Calculated properties

Calculations on the 99Ru Mössbauer spectrum of CrMnRuSn [F-43m, #216] with DFT (r2SCAN) yield a Ru Mössbauer shift δ (w.r.t. Ru metal) of -0.52 mm/s and a nuclear quadrupole coupling constant of ruthenium of 0.00 mm/s.
With DFT (r2SCAN), we obtain for tetragonal Ta5Si3 an average linear thermal expansion coefficient at 100 K of 3.4 ppm/K, an average linear thermal expansion coefficient at 200 K of 5.1 ppm/K, an average linear thermal expansion coefficient at 300 K of 5.8 ppm/K, an average linear thermal expansion coefficient at 400 K of 6.1 ppm/K, an average linear thermal expansion coefficient at 500 K of 6.2 ppm/K and an average linear thermal expansion coefficient at 700 K of 6.4 ppm/K. Measurements on it find a linear thermal expansion coefficient of 5.5 10⁻⁶/K (T2, along a, 293 to 1273 K).
With r2SCAN on a learned potential's paths, we obtain for Ca migration by the vacancy mechanism in CaSnO3 [Pnma] (charge: 2, path: the easiest) a migration energy barrier of 2.99 eV.
With r2SCAN, of the electrons alone, at long wavelengths, we obtain for Al6WO12 [R-3] a birefringence δ of 0.036 and an optical index n of 1.983.
Calculations on Si(111) with a LaVO4(010) overlayer with r2SCAN+rVV10 with HSE06 band edges yield a VBO (LaVO4 − Si) of -3.67 eV and a CBO (LaVO4 − Si) of 0.330 eV.
With r2SCAN+rVV10, we obtain for Ca5Te4S [Immm] a S-site Vzz of -1.80 ×10²¹ V/m², a S quadrupolar asymmetry parameter ηQ of 0.03, a S quadrupolar coupling constant CQ (absolute value) of 3.02 MHz and a highest ν_NQR(S) of 1.51 MHz.
With r2SCAN+rVV10, we obtain for non-crystalline Al–Zr–Mg–O (23.4 at.% Al, 10.2 at.% Zr, 5.5 at.% Mg and 60.9 at.% O) (remark: a learned potential made the glass; this method failed its lab check; its conductivities tend to be low) a harmonic (Allen-Feldman) thermal conductivity at 100 K of 0.493 W/m-K, a harmonic (Allen-Feldman) thermal conductivity at 150 K of 0.752 W/m-K, a harmonic (Allen-Feldman) thermal conductivity at 200 K of 0.948 W/m-K, a harmonic (Allen-Feldman) thermal conductivity at 250 K of 1.09 W/m-K, a harmonic (Allen-Feldman) thermal conductivity at 400 K of 1.33 W/m-K and a harmonic (Allen-Feldman) thermal conductivity at 500 K of 1.40 W/m-K.
Calculations on KTlTe [Pnma] with r2SCAN+rVV10 yield a mean Bader basin volume V_Bader of K of 23.5 Å^3, a mean Bader basin volume V_Bader of Tl of 36.1 Å^3 and a mean Bader basin volume V_Bader of Te of 51.0 Å^3.
With r2SCAN+rVV10, we obtain for C17H14CuN3S [P-1, #2] a calculated Eg^dir of 1.18 eV.
With r2SCAN+rVV10, we obtain for Ta3TeI4Br3 [P3m1] a Ta-site Vzz of -18.0 ×10²¹ V/m², a Ta quadrupolar asymmetry parameter ηQ of 0.13, a Ta quadrupolar coupling constant CQ (absolute value) of 1382 MHz, a highest ν_NQR(Ta) of 296 MHz, a Te-site Vzz of -0.61 ×10²¹ V/m² and a Te quadrupolar asymmetry parameter ηQ of 0.00.
With r2SCAN + SOC, we obtain for CdCN2 [R-3m, #166] an energy separation of the spin-split valence bands of 0.00 meV, a coefficient α of the SOC-induced valence-band spin splitting of 0.00 eV Å, a conduction-band spin splitting of 0.00 meV and a linear spin-splitting coefficient of the conduction band of 0.00 eV Å.
With DFT (r2SCAN), we obtain for HfTiCoIn [P4mm, #99] a DOS within ~0.2 eV of EF of 0.824 states/eV per atom, a mean carrier speed at the Fermi energy of 2.576 10⁵ m/s, a spin polarization around the Fermi energy of 8.93 % and a maximum local spin moment of 1.266 μB.
Calculations on TlAg2TcBr8 [P-1, #2] with r2SCAN+rVV10 yield a formation energy per atom of -0.53 eV per atom.
Calculations on CaZn13 [Fm-3c] with DFT (r2SCAN) yield a phonon cut-off frequency ν_max of 238 cm-1, a phonon band center of 142 cm-1, a Debye temperature θD from the average phonon frequency of 272 K, a largest phonon DOS gap of 0 cm-1, a vibrational energy at 0 K of 26.3 meV atom⁻¹ and a mass-specific isochoric heat capacity at 298 K of 0.376 kJ/(kg K).
With DFT (r2SCAN), we obtain for Mg2PuIrO8 [Cmmm, #65] a formation energy per atom of -2.11 eV per atom.
Calculations on electrons in CaPtSi [P213, #198] with r2SCAN + SOC (remark: The undoped crystal's own electrons and holes change the coefficient by 10 μV/K or more up to 10²¹ per cm³ at 300 K, up to 10²¹ at 600 K and up to 10²¹ at 900 K, and the second set's often at heavier doping and lower temperature too. Those values, of which some even have their sign reversed, hang on the overlap, and on giving electrons and holes the same relaxation time. HSE06 gives these bands no gap) yield a thermopower S with 1e+18 carriers/cm³ at 900 K of 23 μV K⁻¹, a thermopower S with 1e+19 carriers/cm³ at 900 K of 23 μV K⁻¹, a thermopower S with 1e+20 carriers/cm³ at 900 K of 23 μV K⁻¹ and a thermopower S with 1e+21 carriers/cm³ at 900 K of 23 μV K⁻¹.
Calculations on AlNbMo4 [P-3m1, #164] with PET-OMat-S (machine-learned potential) yield a formation energy per atom of -0.06 eV per atom.
Calculations on FePt5 [P4/mmm] with MACE-MPA-0 (machine-learned potential) yield a formation energy per atom of -0.12 eV per atom.
With DFT (r2SCAN), we obtain for Sr2IrPt3Sb4 [P-4m2] an electron occupation of the 5p subshell per antimony atom of 3.6 and a barycentre of the filled part of the Sb 5p band referenced to the Fermi energy of -4.07 eV.
Calculations on Ta2NbO7F(110) surface [Cmmm, #65] (outermost layer a half-occupied layer of F, subsurface O, from the bulk band edges) with hybrid DFT (HSE06) yield a surface EA of 5.38 eV.
Calculations on CoAl3 [P63/mmc] with DFT (r2SCAN) yield a 400–700 nm absorption cross section per volume of a sphere in water in the small-particle limit of 8.6 μm²/μm³ and a 700–1350 nm absorption cross section per volume of a sphere in water in the small-particle limit of 2.7 μm²/μm³.
Calculations on BaLuCuTe3 [Cmcm] with WC yield a calculated band gap of 0.47 eV.
Calculations on CaY2O4 [Fd-3m] with hybrid DFT (HSE06) yield a formation energy per atom of -3.49 eV per atom.
Calculations on Sc2TiZn6 [P6/mmm, #191] with DFT (r2SCAN) yield an on-site magnetic moment m_Sc of 0.06 μB and an on-site magnetic moment m_Ti of 0.81 μB.